Simulation summary

## GaIn2BN4 (space group P3m1, No. 156)
PET-OMAD-S (machine-learned potential) results
volume of the conventional unit cell: 96.49 Å³
number of atoms in the cell: 8
volume per atom: 12.06 Å³

## Ca3Pd2In2 (space group Pbcm)
DFT (r2SCAN) results
volume of the conventional unit cell: 702.5 Å³
number of atoms in the cell: 28

## 1T-niobium(IV) selenide
DFT-LDA results
volume of the conventional unit cell: 60.75 Å³
number of atoms in the cell: 3

## TiMnFeSb (space group F-43m, No. 216)
DFT (r2SCAN) results
volume of the conventional unit cell: 244.5 Å³
number of formula units Z: 4

## Nb2W2Mo (space group I4/mmm, No. 139)
SCAN results
volume of the conventional unit cell (10 atoms): 164.0 Å³
volume per atom: 16.40 Å³

## Tb5Au2Sb (space group I4/mcm, No. 140)
DFT (r2SCAN) results
volume of the conventional unit cell: 849.6 Å³
number of formula units Z: 4

## Sn4S2SeTe (space group Pm, No. 6)
rev-vdW-DF2 results
volume of the conventional unit cell: 220.9 Å³
number of formula units Z: 1

## VPtAl (space group P63/mmc, No. 194)
vdW-DF-cx results
volume of the conventional unit cell: 85.82 Å³
number of atoms in the cell: 6

## SnSiGe2 (space group P3m1)
DFT-LDA results
volume of the conventional unit cell: 94.94 Å³
number of formula units Z: 1

## CaAuCuSi2 (space group I-4m2)
hybrid DFT (HSE06) results
volume of the conventional unit cell: 175.9 Å³
number of formula units Z: 2

## Bi2Sb4SeTe8 (space group C2/m, No. 12)
r2SCAN+D3(BJ) results
volume of the conventional unit cell (30 atoms): 986.9 Å³

## Y3CuSi2Al3 (space group P-62m, No. 189)
MS0 results
volume of the conventional unit cell: 172.3 Å³
number of atoms in the cell: 9
volume per atom: 19.14 Å³

## wurtzite lithium iodide
DFT (PBEsol) results
volume of the conventional unit cell (Z = 2): 127.1 Å³

## SnGe2O6 (space group P42/mnm, No. 136)
hybrid DFT (HSE06) results
volume of the conventional unit cell: 182.7 Å³
number of formula units Z: 2

## SrIr2O6 (space group P-31m, No. 162)
DFT (r2SCAN) results
volume of the conventional unit cell: 126.5 Å³
number of formula units Z: 1

## Ag3B7O13Cl (space group F-43c, No. 219)
DFT (r2SCAN) results
volume of the conventional unit cell (192 atoms): 1880 Å³

## TaW2 (space group Fmmm, No. 69)
DFT (PBEsol) results
volume of the conventional unit cell (12 atoms): 194.9 Å³
volume per atom: 16.24 Å³

## LuAlTa2O8 (space group P2)
DFT (PBEsol) results
volume of the conventional unit cell (Z = 1): 134.2 Å³
volume per atom: 11.18 Å³

## Li3Zn (space group Fm-3m, No. 225)
DFT (PBEsol) results
volume of the conventional unit cell: 254.2 Å³
number of formula units Z: 4

## La2MgAlSe5 (space group Cmc21)
r2SCAN+rVV10 results
volume of the conventional unit cell: 883.1 Å³
number of atoms in the cell: 36

## WGe2 (tungsten digermanide) (space group P6222, No. 180)
DFT-LDA results
volume of the conventional unit cell (Z = 3): 131.7 Å³
volume per atom: 14.63 Å³

## ZrFeCo4 (space group F-43m, No. 216)
DFT (PBEsol) results
volume of the conventional unit cell: 292.7 Å³
number of atoms in the cell: 24

## Pt2AgAu3 (space group Cmcm, No. 63)
r2SCAN+D4 results
volume of the conventional unit cell: 402.5 Å³
number of formula units Z: 4

## ThHfN2 (space group R-3m, No. 166)
DFT (r2SCAN) results
volume of the conventional unit cell (hexagonal axes): 168.6 Å³
number of formula units Z: 3

## Ga2SbAs (space group Cm, No. 8)
DFT (r2SCAN) results
volume of the conventional unit cell: 623.2 Å³
number of formula units Z: 6

## NiCuSi2 (space group Immm, No. 71)
DFT (r2SCAN) results
volume of the conventional unit cell (Z = 8): 402.6 Å³
volume per atom: 12.58 Å³

## TiAl3-type TaGa3
DFT (r2SCAN) results
volume of the conventional unit cell (Z = 2): 124.4 Å³
volume per atom: 15.55 Å³

## K4BeP2 (space group R-3m, No. 166)
r2SCAN+D3(BJ)-ATM results
volume of the conventional unit cell (hexagonal axes): 660.7 Å³
number of formula units Z: 3
volume per atom: 31.46 Å³

## Lu2MgWO4N2 (space group P21, No. 4)
r2SCANh results
volume of the conventional unit cell: 228.0 Å³
number of atoms in the cell: 20
volume per atom: 11.40 Å³

## PbSi5N8 (space group Pm, No. 6)
DFT (PBEsol) results
volume of the conventional unit cell (Z = 1): 159.5 Å³

## NaCuS (space group Cmcm, No. 63)
DFT (PBEsol) results
volume of the conventional unit cell (12 atoms): 210.9 Å³

## YAgIn (space group I4mm, No. 107)
DFT (PBE) results
volume of the conventional unit cell: 141.1 Å³
number of atoms in the cell: 6